First-principles data

r²SCAN gives Cs2Se3 (Cmc21) a conventional cell volume of 782.9 Å³ and a number of formula units Z of 4. r²SCAN predicts that Na₃AmF₆ (P2₁/c, no. 14) has a conventional cell volume of 293.6 Å³ and a number of formula units Z of 2. GGA-PBEsol predicts that ZrWC₂ (P6̄m2, no. 187) has a conventional cell volume (Z = 1) of 44.77 Å³. HSE predicts that K₂LiSb (Cmcm, no. 63) has a conventional cell volume (Z = 4) of 571.6 Å³. GGA-PBE predicts that sphalerite ZnSe has a conventional cell volume (8 atoms) of 188.4 Å³ and a volume per atom of 23.54 Å³. GGA-PBE predicts that TaMo₃As₄ (P6̄m2, no. 187) has a conventional cell volume of 133.4 Å³, a number of formula units Z of 1 and a volume per atom of 16.68 Å³. PET-OMat-S (machine-learned potential) gives ScAlGa₂S₆ (R3, no. 146) a conventional cell volume (hexagonal axes, Z = 3) of 576.1 Å³. r²SCAN gives LiTlCaF6 (P42nm) a conventional cell volume of 252.9 Å³ and a number of atoms in the cell of 18. r²SCAN gives Zn5As2S10 (C2) a conventional cell volume of 733.4 Å³ and a number of formula units Z of 2. rev-vdW-DF2 predicts that 1T-TiS₂ has a conventional cell volume of 56.00 Å³ and a number of atoms in the cell of 3. r²SCAN predicts that PtGeS (Pmn2₁, no. 31) has a conventional cell volume (6 atoms) of 106.0 Å³. r2SCAN+D4 predicts that ordered Mg₀.₄Hg₀.₄Zn₀.₂Se (R3m, no. 160) has a conventional cell volume (hexagonal axes) of 795.5 Å³ and a number of atoms in the cell of 30. PBE+D3(BJ) predicts that W₂Mo₂Se₇Te (P3m1, no. 156) has a conventional cell volume of 243.8 Å³ and a number of formula units Z of 1. rVV10 gives 4Hb-TaS2 (P63/mmc) a conventional cell volume of 237.5 Å³ and a number of formula units Z of 4. r2SCAN+rVV10 predicts that GeSb₂Te (P6₃mc, no. 186) has a conventional cell volume of 242.7 Å³ and a number of atoms in the cell of 8. r²SCAN predicts that Zn₂₉PdO₃₀ (Cm, no. 8) has a conventional cell volume (120 atoms) of 1415 Å³. SevenNet-l3i5 (machine-learned potential) gives CdMnSeTe (Cm, no. 8) a conventional cell volume of 245.7 Å³, a number of atoms in the cell of 8 and a volume per atom of 30.71 Å³. GGA-PBEsol predicts that Ta2Nb4Al7 (R-3m) has a conventional cell volume (hexagonal axes) of 626.2 Å³, a number of formula units Z of 3 and a volume per atom of 16.06 Å³. PET-MAD-S 1.6 (machine-learned potential) gives In₄Al₂AsBi₅ (P3m1, no. 156) a conventional cell volume (Z = 1) of 414.2 Å³ and a volume per atom of 34.52 Å³. revPBE gives Li2TaPO6 (R3) a conventional cell volume (hexagonal axes) of 280.9 Å³ and a number of formula units Z of 3. SevenNet-0 (machine-learned potential) predicts that CoHgPb₄ (I422, no. 97) has a conventional cell volume of 311.2 Å³ and a number of formula units Z of 2. MACE-MPA-0 (machine-learned potential) gives Ag₆Al₅InO₁₂ (P3̄1m, no. 162) a conventional cell volume (Z = 1) of 290.0 Å³. HSE predicts that Na₄BaSr₃As₄ (P4̄3m, no. 215) has a conventional cell volume of 385.1 Å³ and a number of formula units Z of 1. PET-OMat-S (machine-learned potential) predicts that KNbS₃ (Pm3̄m, no. 221) has a conventional cell volume (5 atoms) of 116.9 Å³.